At the DFT (r2SCAN) level, UNi2P2 (I4/mmm) shows a calculated band gap Eg of 0.00 eV.

According to DFT (r2SCAN), rhombohedral CaSn(CO3)2 (R-3, No. 148) has a calculated band gap Eg of 3.97 eV.